r²SCAN run on AgNi3Al4 in P4/mmm finished: unit-cell volume (Z = 1) = 102.2 Å³, volume per atom = 12.77 Å³
PET-OMat-S (machine-learned potential) run on intermetallic Fe₂CoSn in F4̄3m, No. 216 finished: unit-cell volume = 212.9 Å³, number of atoms in the cell = 16